Computed values

RbKCs₂S₂ in P4̄m2 was studied in HSE03+SOC, where its electron band mass equals 0.36 m_e. KHBr₂ in C2/c was studied in DFT (LDA), where its electron band mass equals 0.38 m_e.